| formula | space group | functional | result |
|---|---|---|---|
| ordered CsSrCl1.5Br1.5 | P-4m2 | PBEsol | volume of the conventional unit cell (10 atoms) 383.7 Å³; volume per atom 38.37 Å³ |
| Zn2Pt3Sr | P6/mmm | r2SCAN | volume of the conventional unit cell (6 atoms) 108.8 Å³; volume per atom 18.13 Å³ |
| Au4C6Se5S | P1 | PET-OMAD-S (machine-learned potential) | volume of the conventional unit cell 303.5 Å³; number of formula units Z 1 |
| Sr2TiNbO6 | P4/mmm | MACE-MPA-0 (machine-learned potential) | volume of the conventional unit cell (10 atoms) 129.9 Å³ |
| Ga2KCsI8 | R-3 | r2SCAN+rVV10 | volume of the conventional unit cell (hexagonal axes) 1577 Å³; number of formula units Z 3 |
| AlCu2Pt3 | Cmmm | SevenNet-0 (machine-learned potential) | volume of the conventional unit cell (24 atoms) 337.5 Å³ |
| PbSi5C5Sn | P3m1 | rev-vdW-DF2 | volume of the conventional unit cell 164.5 Å³; number of atoms in the cell 12 |
| TaIrPtNi | Pmmm | MACE-MPA-0 (machine-learned potential) | volume of the conventional unit cell 58.06 Å³; number of atoms in the cell 4 |
| Fe7Hf4Ge6 | Im-3m | r2SCAN | volume of the conventional unit cell (34 atoms) 498.4 Å³ |
| Ca5SrO6 | C2/m | PBEsol | volume of the conventional unit cell 338.2 Å³; number of formula units Z 2 |
| Ga2Ru2La | I4/mmm | rMS-RPBEl | volume of the conventional unit cell 188.4 Å³; number of formula units Z 2; volume per atom 18.84 Å³ |
| AgBaP | P63/mmc | r2SCAN | volume of the conventional unit cell 157.0 Å³; number of atoms in the cell 6; volume per atom 26.17 Å³ |
| Nb2PbCaO6 | Amm2 | SevenNet-l3i5 (machine-learned potential) | volume of the conventional unit cell 272.3 Å³; number of formula units Z 2; volume per atom 13.61 Å³ |
| Sc4AsSe4 | C2/m | HSE06 | volume of the conventional unit cell (Z = 2) 401.6 Å³; volume per atom 22.31 Å³ |
| NaAl3P2S2 | P-4m2 | r2SCANh | volume of the conventional unit cell (8 atoms) 174.2 Å³ |
| InGaBi2 | R3m | LDA | volume of the conventional unit cell (hexagonal axes) 400.8 Å³; number of formula units Z 3; volume per atom 33.40 Å³ |